Simulation summary

| crystal | symmetry | system | functional | remark | result | expt. |
|---|---|---|---|---|---|---|
| Sc0.75Ti0.25Pd2In | Fm-3m, No. 225 | substitutionally disordered alloy | r²SCAN | - | energy of mixing -2.2 meV/atom; symmetric Margules parameter W -0.047 eV per shared site; calculated density 9.03 g/cm3; excess volume relative to Vegard's law 0.0 % | - |
| Bi3Al5O12 | Ia-3d | - | r²SCAN | - | energy separation ΔE to the next valence band 0.00 eV | - |
| CaNpTcO6 | P-31c, No. 163 | - | r²SCAN | - | atomic volume 13.8 Å^3/atom | - |
| Ti3Zn | P63/mmc, No. 194 | - | r²SCAN | - | E_form -0.10 eV/atom | - |
| BaSrCeFeO6 | F-43m | - | HSE06 | - | calculated energy gap for one spin direction 3.57 eV | - |
| Ge3Te4 | R-3m, No. 166 | - | Boltzmann equation in the hybrid HSE06+D3 | relaxed again to a c axis 7% shorter than its try's | κ_C/(κ_P + κ_C) at 300 K (phonon BTE, HSE06) 6.78 %; mode-averaged phonon linewidth normalized by frequency at 300 K with the HSE06 hybrid functional 1.8 % | - |
| wurtzite-stannite Cu2HgGeS4 | Pmn21 | - | HSE06 | - | calculated energy gap 1.19 eV | band gap = 1.6 eV (high-temperature orthorhombic) |
| manganese metasilicate clinopyroxene | - | - | r²SCAN+U shifted to the HSE06 gap | - | 589 nm refractive index for polarization 50° off the c-axis 1.72; real part of the refractive index for E ∥ b at 589 nm 1.74; index of refraction at 37° to the a-axis for a wavelength of 589 nm 1.75 | MnSiO3 (rhodonite, P-1): refractive index = 1.72 (single crystal, at 589 nm, mean of the principal indices) |
| NiPtZn | Cm, No. 8 | - | r²SCAN | - | rigidity modulus 69.2 GPa; E 186 GPa; Poisson's ratio (μ) 0.34; calculated density 13.5 g/cm3; K 196 GPa; A_U 1.1 | - |
| HfRhCuZn | I-4m2, No. 119 | - | r²SCAN | - | ε_2 at 0.5 eV excluding the intraband (Drude) term 64; ε_2 at 0.75 eV excluding the intraband (Drude) term 46; ε_2 at 1 eV excluding the intraband (Drude) term 37; ε_2 at 1.25 eV excluding the intraband (Drude) term 25; ε_2 at 1.5 eV excluding the intraband (Drude) term 25; ε_2 at 2 eV excluding the intraband (Drude) term 24 | - |
| LaScPt2Zn | I-4m2, No. 119 | - | r²SCAN | - | L* 73; a* value 4; color parameter b* 14; CIE 1976 a,b chroma 14 | - |
| CsCuBeS2 | Cmme | - | HSE06 | - | calculated E_g^dir 2.88 eV; calculated band-gap energy (incl. SOC) 2.85 eV | - |